Computed values

1. Bi₂Cu₃O₈ (P2₁/c, No. 14): r2SCAN+U energy above the convex hull 131 meV atom⁻¹, electronic DOS g(E_F) 0.34 per eV per atom, band value of the electronic specific heat coefficient 10.4 mJ/(mol K²), calculated density 7.51 g/cm³, formation energy with SOC -0.723 eV atom⁻¹
2. Co₂La₃Sn₇ (Cmmm, No. 65): r2SCAN meta-GGA energy above the convex hull 4 meV atom⁻¹, atomization energy per atom 4.22 eV atom⁻¹, electronic DOS g(E_F) 0.60 per eV per atom, band value of the electronic specific heat coefficient 17.0 mJ/(mol K²), calculated density 7.64 g/cm³, formation energy with SOC -0.552 eV atom⁻¹
3. Ag₂BiCa₅ (I4/mcm, No. 140): r2SCAN meta-GGA energy above the convex hull 25 meV atom⁻¹, atomization energy per atom 2.80 eV atom⁻¹, electronic DOS g(E_F) 0.50 per eV per atom, band value of the electronic specific heat coefficient 9.36 mJ/(mol K²), calculated density 4.26 g/cm³, formation energy with SOC -0.484 eV atom⁻¹
4. CoMnTi₂ (Fm3̄m, No. 225): r2SCAN meta-GGA energy above the convex hull 19 meV atom⁻¹, atomization energy per atom 4.60 eV atom⁻¹, electronic DOS g(E_F) 0.28 per eV per atom, band value of the electronic specific heat coefficient 2.68 mJ/(mol K²), calculated density 6.75 g/cm³
5. C₄Nb₂Sc₃ (C2/m, No. 12): r2SCAN meta-GGA energy above the convex hull 83 meV atom⁻¹, atomization energy per atom 6.81 eV atom⁻¹, electronic DOS g(E_F) 0.38 per eV per atom, band value of the electronic specific heat coefficient 8.01 mJ/(mol K²), calculated density 5.01 g/cm³
6. Ga₄Mo₂Y (I4/mmm, No. 139): r2SCAN meta-GGA energy above the convex hull 32 meV atom⁻¹, atomization energy per atom 4.22 eV atom⁻¹, electronic DOS g(E_F) 0.45 per eV per atom, band value of the electronic specific heat coefficient 7.42 mJ/(mol K²), calculated density 7.92 g/cm³
7. As₄Eu₃Si₂ (P2₁/c, No. 14): r2SCAN+rVV10 energy above the convex hull 0.0 meV atom⁻¹, atomization energy per atom 4.25 eV atom⁻¹, electronic DOS g(E_F) 0.35 per eV per atom, band value of the electronic specific heat coefficient 7.47 mJ/(mol K²), calculated density 6.10 g/cm³
8. CuCo5S8 (F-43m): r2SCAN meta-GGA energy above the convex hull 0.0 meV atom⁻¹, atomization energy per atom 4.18 eV atom⁻¹, electronic DOS g(E_F) 0.30 per eV per atom, band value of the electronic specific heat coefficient 9.9 mJ/(mol K²), calculated density 4.87 g/cm³
9. Na3NpGe2Se6 (C2/m): r2SCAN+rVV10 energy above the convex hull 79 meV atom⁻¹, atomization energy per atom 3.72 eV atom⁻¹, electronic DOS g(E_F) 0.29 per eV per atom, band value of the electronic specific heat coefficient 8.3 mJ/(mol K²), calculated density 5.33 g/cm³, formation energy with SOC -0.999 eV atom⁻¹
10. AgMg₈Zn₂ (C2/m, No. 12): r2SCAN meta-GGA energy above the convex hull 34 meV atom⁻¹, atomization energy per atom 1.83 eV atom⁻¹, electronic DOS g(E_F) 0.30 per eV per atom, band value of the electronic specific heat coefficient 7.8 mJ/(mol K²), calculated density 3.28 g/cm³
11. HfNbNi₆ (P6̄m2, No. 187): r2SCAN meta-GGA energy above the convex hull 17 meV atom⁻¹, atomization energy per atom 5.46 eV atom⁻¹, electronic DOS g(E_F) 0.52 per eV per atom, band value of the electronic specific heat coefficient 9.76 mJ/(mol K²), calculated density 10.53 g/cm³, formation energy with SOC -0.377 eV atom⁻¹
12. TeZr₃ (P2₁/m, No. 11): r2SCAN meta-GGA energy above the convex hull 100 meV atom⁻¹, atomization energy per atom 5.31 eV atom⁻¹, electronic DOS g(E_F) 0.78 per eV per atom, band value of the electronic specific heat coefficient 7.36 mJ/(mol K²), calculated density 7.10 g/cm³, formation energy with SOC -0.472 eV atom⁻¹